DFT results

We ran LDA on Ca2Mg3CdSb4 (Cm) and found that its E_f is -0.70 eV per atom. When FeSn2 (I4/mcm) (at 300 K) is calculated with r²SCAN, the median MFP of heat-carrying phonons is 34 nm, the median speed of heat-carrying phonons is 2.4 km/s and the thermal-conductivity-weighted median phonon lifetime is 13 ps.